Calculated properties

We ran r²SCAN on monoclinic HgCd5S3Te3 (Cm, No. 8) and found that its unit-cell volume (24 atoms) is 724.0 Å³.
When L11 CuPt is calculated with PBEsol, the unit-cell volume (hexagonal axes, 6 atoms) is 80.42 Å³ and the volume per atom is 13.40 Å³.